{"formula": "VRuRhGe", "sg": "I-4m2", "xc": "r2SCAN", "3d-projected local density of states at the Fermi level per eV per vanadium atom": 1.11, "4d-projected local density of states at the Fermi level per eV per ruthenium atom": 0.44, "4d-projected local density of states at the Fermi level per eV per rhodium atom": 0.39, "4s-projected local density of states at the Fermi level per eV per germanium atom": 0.019, "4p-projected local density of states at the Fermi level per eV per germanium atom": 0.16}
{"formula": "cubic Cr6 Ga1 Si1", "sg": "#200", "xc": "r2SCAN", "absolute value of the nuclear quadrupole coupling constant of gallium [MHz]": 0.766, "highest-frequency Ga NQR line [MHz]": 0.383, "silicon electric field gradient (Vzz) [×10²¹ V/m²]": 0.27, "asymmetry parameter η of the Si EFG tensor": 0.00}
{"formula": "monoclinic C1 Cl1 Pu1", "sg": "#12", "xc": "r2SCAN+rVV10", "Bader volume averaged over Pu sites [Å^3]": 19.0, "Bader volume averaged over C sites [Å^3]": 12.1, "Bader volume averaged over Cl sites [Å^3]": 28.9}
{"formula": "monoclinic C₉H₇NS₂", "sg": "#14", "xc": "r2SCAN+rVV10", "occupation n_2p per C atom": 2.8, "centre of gravity of the occupied C 2p states with respect to the top of the valence band [eV]": -5.12, "occupation n_1s per H atom": 0.7, "centre of gravity of the occupied H 1s states with respect to the top of the valence band [eV]": -6.53, "occupation n_2p per N atom": 3.6, "centre of gravity of the occupied N 2p states with respect to the top of the valence band [eV]": -7.08}
{"formula": "PdS", "sg": "P63/mmc", "xc": "PBEsol", "remark": "doubtful: the cell is unstable against strain in DFT", "bulk modulus B [GPa]": 149}
{"formula": "orthorhombic Ca3 Mg1 O4", "sg": "#47", "case": "positive charge carriers (holes)", "xc": "r2SCAN + SOC", "thermopower at 600 K for a doping level of 1e+18 cm⁻³ [μV/K]": 754, "thermopower at 600 K for a doping level of 1e+19 cm⁻³ [μV/K]": 556, "thermopower at 600 K for a doping level of 1e+20 cm⁻³ [μV/K]": 360, "thermopower at 600 K for a doping level of 1e+21 cm⁻³ [μV/K]": 178}
{"formula": "cubic Ir1 Ni1 Ta1 Zn1", "sg": "#216", "xc": "r2SCAN", "calculated SOC-corrected band gap [eV]": 0.00}
{"formula": "trigonal K4 O6 S1 Se1", "sg": "#156", "xc": "PBEsol", "θD from elastic constants [K]": 185.8}
{"formula": "rhombohedral Ba3 Ce1 Cr1 S6", "sg": "#167", "xc": "r2SCAN+rVV10", "conduction-band effective mass parallel to the ab plane [m0]": 2.2, "conduction-band effective mass along c [m0]": 2.3}
{"formula": "monoclinic C1 F1 Sr1", "sg": "#12", "xc": "r2SCAN", "electron band mass [m0]": 0.88}
{"formula": "CaYCuTeSe2", "sg": "Cmcm", "case": "interstitial H, in the growth that favours it most", "xc": "r2SCAN+rVV10 with HSE06 band edges", "remark": "further charges may be stable", "formation energy with the Fermi level at midgap [eV]": 2.04}
{"formula": "(110) tetragonal Ag1 Au1 Hf1 Zr1 surface", "sg": "#99", "case": "9.8-Å-thick slab", "xc": "PBEsol", "γ_surf [J/m²]": 1.69}
{"formula": "tetragonal Al1 Pd5 Sc1", "sg": "#123", "xc": "r2SCAN", "unscreened plasma energy of the conduction electrons [eV]": 4.34, "lowest plasmon energy ħω_pl [eV]": 9.17, "total solar absorptance of an opaque surface [%]": 46, "light transmittance τv of a 10 nm layer [%]": 15, "spectral width of the hyperbolic regime [eV]": 0.00, "average interband dielectric loss factor ε″ over the 800–2500 nm band": 22}
{"formula": "monoclinic Ag1 F4 Na1 O4 V2", "sg": "#13", "xc": "r2SCAN", "average QTAIM charge of Na [e]": 0.91, "average QTAIM charge of Ag [e]": 0.89, "average QTAIM charge of V [e]": 2.37, "average QTAIM charge of O [e]": -0.91, "average QTAIM charge of F [e]": -0.72}
{"formula": "Ba6Gd2W3O18", "sg": "R-3", "case": "temperature: 300", "xc": "Boltzmann equation in the hybrid HSE06", "remark": "without scattering by spins", "Tr(κph)/3 at 300 K at the HSE06 level [W m-1 K-1]": 1.1, "lattice thermal conductivity along the least conductive direction at 300 K (BTE, HSE06) [W m-1 K-1]": 0.83, "lattice thermal conductivity anisotropy ratio κ_max/κ_min at 300 K (BTE, HSE06)": 1.48}
{"formula": "triclinic C₁₆H₁₄Cl₃N₃O", "sg": "#2", "xc": "r2SCAN+rVV10", "Bader volume averaged over C sites [Å^3]": 10.0, "Bader volume averaged over H sites [Å^3]": 5.1, "Bader volume averaged over O sites [Å^3]": 20.6, "Bader volume averaged over N sites [Å^3]": 13.2, "Bader volume averaged over Cl sites [Å^3]": 31.3}
{"formula": "monoclinic Cr2 S5 Y2", "sg": "#13", "xc": "r2SCAN+rVV10", "volume per atom [Å³ per atom]": 21.2}
{"formula": "tetragonal Al2 As3 B1", "sg": "#119", "case": "at p = 8 GPa", "xc": "HSE06", "calculated band gap Eg [eV]": 1.41}
{"formula": "monoclinic Mg4 Pd1 Sb1", "sg": "#15", "xc": "r2SCAN", "unscreened plasma energy of the conduction electrons [eV]": 3.37, "lowest of the three principal unscreened plasma energies [eV]": 2.91, "lowest plasmon energy ħω_pl [eV]": 11.71, "Q_LSP (−ε′/ε″) at 633 nm": 0.16, "total solar absorptance of an opaque surface [%]": 40, "light transmittance τv of a 10 nm layer [%]": 20}
{"formula": "wurtzite BeO", "sg": "P63mc", "case": "vacancy of O next to a vacancy of O", "xc": "r2SCAN", "remark": "v_O–v_O(+4) may not be converged", "binding energy of the complex (V_O[2+] + V_O[2+] ⇌ (V_O–V_O)[4+], positive if bound) [eV]": -2.25}
{"formula": "orthorhombic Cr1 Nb5", "sg": "#65", "xc": "MACE-MPA-0 (machine-learned potential)", "formation enthalpy [eV/atom]": 0.04}
{"formula": "trigonal S2 Se4 V1 Zr2", "sg": "#156", "xc": "r2SCAN", "density of states N(E) averaged over approximately EF ± 0.2 eV [states/eV per atom]": 0.251, "spin polarization P close to the Fermi level [%]": 73.84, "maximum site-projected spin moment [Bohr magnetons]": 1.456}
{"formula": "orthorhombic Ir1 Mn1 O4", "sg": "#30", "xc": "r2SCAN+U", "N(EF) with SOC [per eV per atom]": 0.36}
{"formula": "ScNb3C2P2", "sg": "P3m1", "case": "+0.5% uniaxial strain along [1-100]", "xc": "PET-OMAD-S (machine-learned potential)", "strain energy [meV/atom]": 0.249, "tension-positive uniaxial stress [GPa]": 1.211}